First-principles data

r2SCAN run on VNi12CuZn2(114) slab (P4/mmm) finished: r2SCAN molecular adsorption energy of N2 = -0.63 eV
r2SCAN run on Hf3O(11-23) slab (R-3c) finished: r2SCAN molecular adsorption energy of N2 = -3.95 eV
r2SCAN run on Pr2Os3(001) slab (Immm) finished: r2SCAN molecular adsorption energy of N2 = -0.42 eV